When SnTeSe$_4$ (space group No. 10) is calculated with r2SCAN+SOC (remark: The undoped crystal's own electrons and holes change the coefficient by 10 μV/K or more up to 10²⁰ per cm³ at 300 K, up to 10²⁰ at 600 K and up to 10²¹ at 900 K, and the second set's often at heavier doping and lower temperature too. Those values hang on the overlap, and on giving electrons and holes the same relaxation time. r2SCAN can close a real gap. HSE06 gives these bands a gap of 0.22 eV), the undoped Seebeck coefficient (300 K) is 51 μV/K, the undoped Seebeck coefficient (600 K) is 52 μV/K and the undoped Seebeck coefficient (900 K) is 39 μV/K.